Computed values

We ran PBE+D3(BJ) on B2NP (Pmm2, no. 25) and found that its cell volume is 95.80 Å³, its number of formula units Z is 2 and its volume per atom is 11.98 Å³.
We ran r²SCAN+U on CuVF8 (P-1) and found that its cell volume (10 atoms) is 126.1 Å³.